Computed values

formula	space group	system	theory	vacuum work function [eV]
La<sub>7</sub>Pd<sub>3</sub>(0001) surface	P6<sub>3</sub>mc	top layer 3 Pd, then 3 La	DFT-r2SCAN	3.29
Nd<sub>4</sub>Rh<sub>2</sub>Hg<sub>5</sub>(001) surface	P2/m	-	DFT-r2SCAN	3.40
B31 RhGe(111) surface	-	-	DFT-r2SCAN	4.44
YScAl4	F-43m	(100) surface, ending in half a plane of Y over 2 Al	DFT-r2SCAN	3.24